r2SCAN+rVV10 predicts that Y3BiSb2 [#71] has a resistivity times mean free path along worst axis of 74.0 ×10⁻¹⁶ Ω m². r2SCAN+rVV10 predicts that amorphous hafnium lanthanum zirconium oxynitride (Hf0.5La0.29Zr0.21O1.419N0.291) (remark: a learned potential made the glass) has a density of 7.777 g/cm³, a Young's modulus of 115.468 GPa, a mean coordination of the cations of 6.361, a mean bond length of 2.251 Å and a formation energy of -3.366 eV/atom.